DFT (r2SCAN) run on Cu3Au2Zn2 (C2/m) finished: ε1 at 633 nm = -16, ε2 at 633 nm = 6.9
DFT (r2SCAN) run on HfCo6Ge6 (P6/mmm) finished: ε1 at 633 nm = 7.0, ε2 at 633 nm = 17
DFT (r2SCAN) run on Ca2Pd5InAl2 (P4/mbm) finished: ε1 at 633 nm = -11, ε2 at 633 nm = 12
DFT (r2SCAN) run on SrCaCuGe2Si (Fmmm) finished: ε1 at 633 nm = 16, ε2 at 633 nm = 16
DFT (r2SCAN) run on La2RhPtGe4 (Amm2) finished: ε1 at 633 nm = 0.68, ε2 at 633 nm = 14
DFT (r2SCAN) run on La2NiAuZn (P21/m) finished: ε1 at 633 nm = -2.9, ε2 at 633 nm = 18
DFT (r2SCAN) run on Zn3Ga4Al2 (P3m1) finished: ε1 at 633 nm = -57, ε2 at 633 nm = 18
r2SCAN+rVV10 run on La6AsP5 (C2/m) finished: ε1 at 633 nm = 8.2, ε2 at 633 nm = 8.3
DFT (r2SCAN) run on Zr6MnGe2 (P-62m) finished: ε1 at 633 nm = -0.35, ε2 at 633 nm = 20
DFT (r2SCAN) run on Sc2IrSi (P2_1/m) finished: ε1 at 633 nm = 2.7, ε2 at 633 nm = 19
DFT (r2SCAN) run on Ru4Al3B2 (P4/mmm) finished: ε1 at 633 nm = 6.2, ε2 at 633 nm = 16
DFT (r2SCAN) run on RuRh4In5 (P4/mmm) finished: ε1 at 633 nm = 0.54, ε2 at 633 nm = 17
r2SCAN+rVV10 run on simple cubic Bi (Pm-3m) finished: ε1 at 633 nm = -34, ε2 at 633 nm = 2.0
DFT (r2SCAN) run on Y2PS (P4/mmm) finished: ε1 at 633 nm = 1.5, ε2 at 633 nm = 1.7
DFT (r2SCAN) run on CaGeSi (C2/m) finished: ε1 at 633 nm = 19, ε2 at 633 nm = 9.0
r2SCAN+rVV10 run on Ga2TaNb2S6 (R32) finished: ε1 at 633 nm = 16, ε2 at 633 nm = 5.4